[HSE06 + SOC] InAlP2 (space group I-42d), electrons: highest power factor over relaxation time (300 K) = 8.7 ×10¹⁰ W/(m K² s), highest power factor over relaxation time (600 K) = 30 ×10¹⁰ W/(m K² s), highest power factor over relaxation time (900 K) = 70 ×10¹⁰ W/(m K² s)
[HSE06 + SOC] Sr3CrN3 (space group P63/m, No. 176), mobile electrons: highest power factor over relaxation time (300 K) = 0.69 ×10¹⁰ W/(m K² s), highest power factor over relaxation time (600 K) = 0.61 ×10¹⁰ W/(m K² s), highest power factor over relaxation time (900 K) = 0.65 ×10¹⁰ W/(m K² s)
[HSE06 + SOC] palladium phosphide sulfide (space group Pbcn, No. 60), hole transport: highest power factor over relaxation time (300 K) = 26 ×10¹⁰ W/(m K² s), highest power factor over relaxation time (600 K) = 41 ×10¹⁰ W/(m K² s), highest power factor over relaxation time (900 K) = 50 ×10¹⁰ W/(m K² s)
[r²SCAN + SOC] AgCu2TaSe4 (space group P-42m, No. 111), mobile electrons: highest power factor over relaxation time (300 K) = 13 ×10¹⁰ W/(m K² s), highest power factor over relaxation time (600 K) = 25 ×10¹⁰ W/(m K² s), highest power factor over relaxation time (900 K) = 31 ×10¹⁰ W/(m K² s)
[r²SCAN + SOC] Cd4Al6MoO16 (space group I-43m), electrons: highest power factor over relaxation time (300 K) = 3.0 ×10¹⁰ W/(m K² s), highest power factor over relaxation time (600 K) = 8.3 ×10¹⁰ W/(m K² s), highest power factor over relaxation time (900 K) = 15 ×10¹⁰ W/(m K² s)
[r²SCAN + SOC] stillwellite-type barium borophosphate, hole transport: highest power factor over relaxation time (300 K) = 8.5 ×10¹⁰ W/(m K² s), highest power factor over relaxation time (600 K) = 12 ×10¹⁰ W/(m K² s), highest power factor over relaxation time (900 K) = 12 ×10¹⁰ W/(m K² s)
[HSE06 + SOC] ordered MgSe0.75S0.25 (space group Pm-3m, No. 221), hole transport: highest power factor over relaxation time (with a coefficient of at least 100 microvolt per K, 300 K) = 12 ×10¹⁰ W/(m K² s)
[HSE06 + SOC] Bi3In3S8 (space group R-3m, No. 166), mobile electrons: highest power factor over relaxation time (300 K) = 0.32 ×10¹⁰ W/(m K² s), highest power factor over relaxation time (600 K) = 0.83 ×10¹⁰ W/(m K² s), highest power factor over relaxation time (900 K) = 1.3 ×10¹⁰ W/(m K² s)
[r²SCAN + SOC] Ag3SF (space group R3, No. 146), mobile electrons (remark: The undoped crystal's own electrons and holes change the coefficient by 10 μV/K or more up to 10¹⁹ per cm³ at 900 K, and the second set's often at heavier doping and lower temperature too. Those values hang on the gap, and on giving electrons and holes the same relaxation time. r2SCAN usually makes a gap too narrow. HSE06 gives these bands a gap of 1.43 eV): highest power factor over relaxation time (300 K) = 2.2 ×10¹⁰ W/(m K² s), highest power factor over relaxation time (600 K) = 6.1 ×10¹⁰ W/(m K² s), highest power factor over relaxation time (900 K) = 11 ×10¹⁰ W/(m K² s)
[r²SCAN + SOC] SrZnAs2O7 (space group P21/c, No. 14), mobile electrons: highest power factor over relaxation time (300 K) = 2.7 ×10¹⁰ W/(m K² s), highest power factor over relaxation time (600 K) = 7.7 ×10¹⁰ W/(m K² s), highest power factor over relaxation time (900 K) = 14 ×10¹⁰ W/(m K² s)
[r²SCAN + SOC] gamma-Zr(H2PO4)(PO4)·2H2O, hole transport (remark: The holes are so heavy that they may hop rather than move in bands, which the calculation assumes): highest power factor over relaxation time (300 K) = 8.5 ×10¹⁰ W/(m K² s), highest power factor over relaxation time (600 K) = 17 ×10¹⁰ W/(m K² s), highest power factor over relaxation time (900 K) = 20 ×10¹⁰ W/(m K² s)
[HSE06 + SOC] half-Heusler LiInSn (space group F-43m, No. 216), mobile electrons: highest power factor over relaxation time (with a coefficient of at least 100 microvolt per K, 900 K) = 110 ×10¹⁰ W/(m K² s)
[r²SCAN + SOC] C4H14F5N2Sc (space group Ibam, No. 72), mobile electrons: highest power factor over relaxation time (300 K) = 20 ×10¹⁰ W/(m K² s), highest power factor over relaxation time (600 K) = 27 ×10¹⁰ W/(m K² s), highest power factor over relaxation time (900 K) = 28 ×10¹⁰ W/(m K² s)
[r²SCAN + SOC] CuHg2AlSe4 (space group I-4, No. 82), mobile electrons (remark: The undoped crystal's own electrons and holes change the coefficient by 10 μV/K or more up to 10¹⁸ per cm³ at 600 K and up to 10¹⁹ at 900 K, and the second set's often at heavier doping and lower temperature too. Those values hang on the gap, and on giving electrons and holes the same relaxation time. r2SCAN usually makes a gap too narrow. HSE06 gives these bands a gap of 0.82 eV): highest power factor over relaxation time (300 K) = 0.66 ×10¹⁰ W/(m K² s), highest power factor over relaxation time (600 K) = 2.2 ×10¹⁰ W/(m K² s), highest power factor over relaxation time (900 K) = 4.5 ×10¹⁰ W/(m K² s)
[HSE06 + SOC] niobium pentoxide (space group C2, No. 5), mobile electrons: highest power factor over relaxation time (300 K) = 9.9 ×10¹⁰ W/(m K² s), highest power factor over relaxation time (600 K) = 30 ×10¹⁰ W/(m K² s), highest power factor over relaxation time (900 K) = 49 ×10¹⁰ W/(m K² s)
[HSE06 + SOC] SrAu2F8 (space group I422, No. 97), hole transport (remark: The holes are so heavy that they may hop rather than move in bands, which the calculation assumes): highest power factor over relaxation time (300 K) = 21 ×10¹⁰ W/(m K² s), highest power factor over relaxation time (600 K) = 27 ×10¹⁰ W/(m K² s), highest power factor over relaxation time (900 K) = 25 ×10¹⁰ W/(m K² s)